First-principles data

According to anisotropic Eliashberg theory in r2SCAN, Nb2Ge (Fddd) has a Tc within anisotropic Migdal-Eliashberg theory at the r2SCAN level of 6.2 K. In the lab, Nb2Ge (phase not stated) shows a superconducting temperature of 1.9 K.